DFT results

Na2Mn(AsO4)(CO3) (P21/m) | r2SCAN+U | Mn atomic magnetic moment μ(Mn): 3.42 μB
Rb5Hg2F12 (C2/m) | r²SCAN | Hg atomic magnetic moment μ(Hg): 0.15 μB
Na2CoFeF8 (Cmmm) | r2SCAN+U | Co atomic magnetic moment μ(Co): -3.08 μB | Fe atomic magnetic moment μ(Fe): 4.03 μB
ScTa2(P2O7)3 (P21/c) | r²SCAN | Ta atomic magnetic moment μ(Ta): 0.20 μB
Zr3Ti2Au3 (P63/mcm) | r²SCAN | Zr atomic magnetic moment μ(Zr): 0.18 μB | Ti atomic magnetic moment μ(Ti): 0.29 μB | Au atomic magnetic moment μ(Au): 0.04 μB
Nb2VTe2Se4 (P3m1) | r2SCAN+rVV10 | V atomic magnetic moment μ(V): -1.17 μB
CsIn2NpBr6 (R3) | r2SCAN+U | Np atomic magnetic moment μ(Np): 3.77 μB
BaCa2Zn (P4mm) | r²SCAN | Zn atomic magnetic moment μ(Zn): 0.06 μB
KMnTeO6 (P312) | r²SCAN | Mn atomic magnetic moment μ(Mn): 1.94 μB
Li8CoO6 (P63cm) | r2SCAN+U | Co atomic magnetic moment μ(Co): 2.99 μB
CeMnBr6 (P-31m) | r2SCAN+U+rVV10 | Ce atomic magnetic moment μ(Ce): 0.09 μB | Mn atomic magnetic moment μ(Mn): 4.53 μB
CaMgNiF6 (P-31c) | r2SCAN+U | Ni atomic magnetic moment μ(Ni): 1.75 μB | F atomic magnetic moment μ(F): 0.03 μB